Computed values

crystal & space group & theory & result \\
\hline
SrSnAs & P21/m & DFT (r2SCAN) & unit-cell volume 176.3 Å³; number of atoms in the cell 6; volume per atom 29.39 Å³ \\
cadmium chloride (CdCl$_2$) & I$\bar{4}$2d & DFT (r2SCAN) & unit-cell volume (Z = 4) 355.3 Å³ \\